DFT results

We ran mBEEF on MgZnSe2 (P-4m2) and found that its unit cell volume is 99.08 Å³, its number of formula units Z is 1 and its volume per atom is 24.77 Å³.

When strontium metatantalate (P$\bar{3}$1m, #162) is calculated with rMS-RPBEl, the unit cell volume is 135.3 Å³ and the number of formula units Z is 1.

When Ho$_4$CdS$_2$ (Cmcm, #63) is calculated with DFT (r2SCAN), the unit cell volume (28 atoms) is 679.8 Å³.

When CaGaF$_5$ (C2/m, #12) is calculated with DFT (PBEsol) (remark: doubtful: it relaxed to a cell whose proportions differ from the given one's by over 8%), the unit cell volume (Z = 2) is 200.9 Å³.